{"compound": "sudovikovite (platinum diselenide)", "system": "Ge-for-Pt substitution, 1 of 9 replaced", "method": "r2SCAN+D3(BJ)", "average DOS within approximately ±0.4 eV of the Fermi level [states/eV per atom]": 0.135}
{"compound": "trigonal tantalum disilicide (TaSi₂)", "space_group": "P3₁12", "system": "Mo-for-Si substitution, 1 of 18 replaced", "method": "DFT-LDA", "average DOS within approximately ±0.4 eV of the Fermi level [states/eV per atom]": 0.360}
{"compound": "orthorhombic PtSi", "space_group": "Pnma", "method": "HSE", "average DOS within approximately ±0.4 eV of the Fermi level [states/eV per atom]": 0.188}
{"compound": "monoclinic TaCaBa₂O₆", "space_group": "C2/m", "system": "Na-for-Ca substitution, 1 of 4 replaced", "method": "HSE", "remark": "doubtful: the cells may differ in a second way, such as a distortion that only some of them made, so their differences needn't come from the stated change", "average DOS within approximately ±0.4 eV of the Fermi level [states/eV per atom]": 0.520}